RbSnAs in P3m1 was studied in HSE06 hybrid DFT, where its lowest zone-center optical phonon frequency (negative if imaginary) equals 63.39 cm^-1.
Within DFT (PBEsol), SrLaRu2Si2 in P4mm, tetragonal is found to have a lowest zone-center optical phonon frequency (negative if imaginary) of 102.5 cm^-1.
Within DFT (PBEsol), Rh2CoNi in C2/m, monoclinic is found to have a lowest zone-center optical phonon frequency (negative if imaginary) of 135.1 cm^-1.
ordered IrPTe0.75S0.25 in R3, rhombohedral (+1.5% biaxial strain in the (0001) plane) was studied in HSE06 hybrid DFT, where its lowest zone-center optical phonon frequency (negative if imaginary) equals 103.5 cm^-1.
MgHg2Se2Te in Imm2, orthorhombic was studied in N12, where its lowest zone-center optical phonon frequency (negative if imaginary) equals 19.57 cm^-1.
YInGa2N4 in P3m1, trigonal was studied in DFT (PBEsol), where its lowest zone-center optical phonon frequency (negative if imaginary) equals 52.45 cm^-1.
Within r2SCAN+D4, KClF6 in R-3, rhombohedral is found to have a lowest zone-center optical phonon frequency (negative if imaginary) of 71.15 cm^-1, a mean clamped-ion dielectric constant of 2.507, a n∞ (orientational average) of 1.583 and a linear birefringence (e-ray index minus o-ray index) of 0.034.
Li2TeIBr5 in Cm (-1% uniaxial strain along [100]) was studied in PET-OMat-S+D3(BJ) (machine-learned potential), where its lowest zone-center optical phonon frequency (negative if imaginary) equals 57.06 cm^-1.
Within DFT (PBEsol), SrCuInSe3 in P21/m is found to have a lowest zone-center optical phonon frequency (negative if imaginary) of 41.03 cm^-1, an isotropic average of the lattice thermal conductivity tensor at 300 K of 1.352 W/(m K) and an average κL at 300 K (isotopically pure) of 1.355 W/(m K).
Within MACE-MPA-0 (machine-learned potential), MnNi7 in Fm-3m, cubic (-2.25% biaxial strain in the (001) plane, other dimensions held) is found to have a lowest zone-center optical phonon frequency (negative if imaginary) of 131.2 cm^-1.
Zr6WPt in I4/mmm, tetragonal (at 1.5 GPa) was studied in HSE06 hybrid DFT, where its lowest zone-center optical phonon frequency (negative if imaginary) equals 106.2 cm^-1.
Within DFT (PBEsol), Ag3SO4F in P-43m, cubic (-2% uniaxial strain along [110]) is found to have a lowest zone-center optical phonon frequency (negative if imaginary) of 26.09 cm^-1.
Sc2Se3 in Immm, orthorhombic was studied in r2SCAN meta-GGA, where its lowest zone-center optical phonon frequency (negative if imaginary) equals 77.64 cm^-1, its isotropic average of the lattice thermal conductivity tensor at 300 K equals 7.510 W/(m K) and its average κL at 300 K (isotopically pure) equals 7.662 W/(m K).
AcScF6 in R-3m, rhombohedral (at 8 GPa) was studied in r2SCAN meta-GGA, where its lowest zone-center optical phonon frequency (negative if imaginary) equals -120.9 cm^-1, its mean clamped-ion dielectric constant equals 2.627, its n∞ (orientational average) equals 1.621 and its linear birefringence (e-ray index minus o-ray index) equals 0.033.
Within SevenNet-0 (machine-learned potential), Hf4ZnP in I422, tetragonal is found to have a lowest zone-center optical phonon frequency (negative if imaginary) of 67.83 cm^-1.
Sn2Ge4SeTe5 in P3m1, trigonal was studied in r2SCAN meta-GGA, where its lowest zone-center optical phonon frequency (negative if imaginary) equals 26.38 cm^-1.
Pb3SnS4 in R-3m (at 2 GPa) was studied in r2SCAN meta-GGA, where its lowest zone-center optical phonon frequency (negative if imaginary) equals 27.92 cm^-1.
ordered In0.25Ga0.5Al0.25P in I-4, tetragonal was studied in HSE06 hybrid DFT, where its lowest zone-center optical phonon frequency (negative if imaginary) equals 100.4 cm^-1.
Within HSE06 hybrid DFT, Nb3WO8 in Pm-3m, cubic (+1.6% uniaxial strain along [111]) is found to have a lowest zone-center optical phonon frequency (negative if imaginary) of -463.9 cm^-1.
Na2Hf2O5 in C2/m, monoclinic was studied in MACE-MPA-0 (machine-learned potential), where its lowest zone-center optical phonon frequency (negative if imaginary) equals 17.74 cm^-1.
NiPdIn4 in P4/mmm, tetragonal was studied in DFT (PBEsol), where its lowest zone-center optical phonon frequency (negative if imaginary) equals 81.82 cm^-1, its ρph(300 K) in the ab plane equals 5.626 μΩ cm, its ρph(300 K) along c equals 6.652 μΩ cm, its electron-phonon coupling strength λ equals 0.287 and its electron mean free path λ (300 K) equals 16.20 nm.
ordered ZnSe0.8Te0.2 in I-4m2, tetragonal (-2% biaxial strain in the (100) plane) was studied in r2SCAN meta-GGA, where its lowest zone-center optical phonon frequency (negative if imaginary) equals 47.53 cm^-1.
CdSiP2 in Pna21 (on the lattice of ZnSiP2) was studied in PET-MAD-S 1.6 (machine-learned potential), where its lowest zone-center optical phonon frequency (negative if imaginary) equals 43.86 cm^-1.
BaLa2O4 in Cmcm was studied in DFT (PBEsol), where its lowest zone-center optical phonon frequency (negative if imaginary) equals 29.99 cm^-1, its isotropic average of the lattice thermal conductivity tensor at 300 K equals 3.005 W/(m K) and its average κL at 300 K (isotopically pure) equals 3.008 W/(m K).
Within MACE-MPA-0 (machine-learned potential), ordered Mg0.25Cd0.25Hg0.5Se in Cm, monoclinic is found to have a lowest zone-center optical phonon frequency (negative if imaginary) of 23.12 cm^-1.
Within PET-MAD-S 1.6 (machine-learned potential), BeCd3Se4 in I-42m, tetragonal is found to have a lowest zone-center optical phonon frequency (negative if imaginary) of 50.94 cm^-1.
HfTi2V6Mn3 in Immm (-1.2% biaxial strain in the (001) plane) was studied in r2SCAN meta-GGA, where its lowest zone-center optical phonon frequency (negative if imaginary) equals 135.5 cm^-1.
MgLa2N2 in I4/mmm, tetragonal was studied in PET-MAD-S 1.6 (machine-learned potential), where its lowest zone-center optical phonon frequency (negative if imaginary) equals 100.5 cm^-1.
CoPdAgIn in Pmmm (+1.5% shear strain between [001] and [010]) was studied in CHGNet 0.3.0 (machine-learned potential) (remark: doubtful: it relaxed to a cell whose proportions differ from the given one's by over 8%), where its lowest zone-center optical phonon frequency (negative if imaginary) equals 101.5 cm^-1.
Within r2SCAN meta-GGA, Al5Sb3Se3 in Pmm2, orthorhombic is found to have a lowest zone-center optical phonon frequency (negative if imaginary) of 44.82 cm^-1, an isotropic average of the lattice thermal conductivity tensor at 300 K of 10.86 W/(m K) and an average κL at 300 K (isotopically pure) of 11.26 W/(m K).
KLu2NbO6 in R3, rhombohedral was studied in DFT (PBEsol), where its lowest zone-center optical phonon frequency (negative if imaginary) equals 96.94 cm^-1, its mean clamped-ion dielectric constant equals 4.272, its n∞ (orientational average) equals 2.067 and its linear birefringence (e-ray index minus o-ray index) equals -0.058.
Within DFT (PBEsol), Mo2H in I41/amd is found to have a lowest zone-center optical phonon frequency (negative if imaginary) of 94.88 cm^-1.